GdIrH6 in F-43m, element: H by harmonic phonons (r²SCAN, with PBEsol's Born charges) -> one-dimensional root-mean-square displacement of hydrogen at 0 K from r2SCAN 0.1414 Å, one-dimensional root-mean-square displacement of hydrogen at 298 K from r2SCAN 0.168 Å